Q: What does r²SCAN+rVV10 give for HfS3(001) on rhombohedral Al2O3(01-12), lattice match 2?
A: The work of separation W_sep is 0.414 J m⁻², the closest atomic contact across the interface is 2.93 Å and the dipole-induced potential shift at the interface is -0.619 eV.

Q: What does r²SCAN+rVV10 give for C14H13IN2PdS (P-1)?
A: The E above hull is 250 meV per atom, the atomization energy per atom is 4.88 eV per atom, the volumetric mass density is 2.20 g cm⁻³ and the formation energy with SOC is 0.022 eV per atom.

Q: What does HSE03 give for EuGe2-type BaSi2?
A: The electronic density of states near the Fermi level (within about 0.2 eV) is 0.219 states/eV per atom and the average band velocity magnitude at EF is 6.197 10⁵ m/s.

Q: What does r²SCAN+U and HSE06 give for Rb2Co(H2P2O7)2·2H2O (P-1)?
A: The electronic dielectric constant is 2.28, the ionic contribution to the dielectric constant is 3.14, the index of refraction (n) is 1.51, the birefringence Δn is 0.032, the optical reflectivity at photon energies below Eg is 0.041 and the optical polarizability is 26.5 Å³ per formula unit.